CeEuB8 [Cmmm] by DFT-r2SCAN → net moment per formula unit 0.00 μB
Ba3Ca4Pt [R-3m] by DFT-PBEsol → net moment per formula unit 0.00 μB
MgBeSi2P4 [I-4] by DFT-HSE06 → net moment per formula unit 0.00 μB
La3FeAlS7 [P63] by DFT-r2SCAN → net moment per formula unit 0.00 μB
GdTlSe2 [R-3m] by LDA+U+SOC (remark: other calculations of this phase find no net moment) → net moment per formula unit 6.96 μB
BaMn2As2O [P4/mmm] by DFT (LDA) → net moment per formula unit 0.00 μB
Hf3Hg2N2 [R-3m] by r2SCANh → net moment per formula unit 0.00 μB
TiCo2Al [P4/mmm] by DFT-r2SCAN (remark: another spin order may be lower) → net moment per formula unit 1.14 μB